Q: What does PET-OMat-S (machine-learned potential) give for In₂Ga₅P₂Sb₅ (Cm, No. 8)?
A: The volume of the unit cell is 805.7 Å³ and the number of atoms in the cell is 28.

Q: What does r²SCAN give for Sr₃Sb₄O₁₂ (Im-3m, No. 229)?
A: The cell volume V (Z = 2) is 534.7 Å³.

Q: What does PET-OMat-S (machine-learned potential) give for AgAl intermetallic (R-3m, No. 166)?
A: The volume of the unit cell (hexagonal axes, Z = 6) is 204.7 Å³.

Q: What does MACE-MPA-0 (machine-learned potential) give for La₂Pd₄P₃ (lanthanum palladium phosphide) (I-4m2, No. 119)?
A: The unit cell volume (18 atoms) is 343.8 Å³.

Q: What does r²SCAN+rVV10 give for Cs2Pd3S4 (Fmmm)?
A: The unit-cell volume (Z = 4) is 933.1 Å³.

Q: What does GGA-PBEsol give for cubic cesium trichlorostannate (Pm-3m, No. 221)?
A: The unit cell volume (Z = 1) is 166.7 Å³ and the volume per atom is 33.34 Å³.

Task: estimate the r²SCAN result for Cu2Mg3Ni2O8 (C2/m).
Answer: unit-cell volume (30 atoms) 292.2 Å³

Task: estimate the PBE+D3 result for ordered Al₂.₅Ga₀.₅N₂As (P31m, No. 157).
Answer: unit-cell volume 170.1 Å³, number of atoms in the cell 12 and volume per atom 14.17 Å³

Q: What does PET-OMat-S (machine-learned potential) give for MgHfCuZn intermetallic (F-43m, No. 216)?
A: The unit cell volume is 266.1 Å³ and the number of atoms in the cell is 16.

Q: What does r²SCAN give for hexagonal BaAl2O4 (P63)?
A: The volume of the unit cell (56 atoms) is 832.2 Å³.

Task: estimate the HSE result for KPt₂Se₃ (potassium platinum selenide) (R-3m, No. 166).
Answer: volume of the conventional unit cell (hexagonal axes) 941.4 Å³ and number of formula units Z 6

Task: estimate the r²SCAN result for Mn4Cu3Ga (P4/mmm).
Answer: cell volume 107.3 Å³ and number of formula units Z 1

Task: estimate the optB86b-vdW result for Hf₃PtZn₂ intermetallic (P-3m1, No. 164).
Answer: volume of the conventional unit cell (6 atoms) 106.9 Å³ and volume per atom 17.82 Å³

Q: What does PET-OMat-S (machine-learned potential) give for Na₂Au₂SeTe (P4mm, No. 99)?
A: The volume of the conventional unit cell is 144.3 Å³ and the number of formula units Z is 1.

Q: What does r²SCAN give for GeSbI₂ (P3m1, No. 156)?
A: The unit cell volume (16 atoms) is 596.6 Å³.

Q: What does HSE give for TaI₃Br (C2/m, No. 12)?
A: The unit cell volume is 817.2 Å³, the number of formula units Z is 4 and the volume per atom is 40.86 Å³.